DFT results

GGA-PBEsol gives half-Heusler TaFeSb (space group F-43m) a bulk modulus of 193 GPa.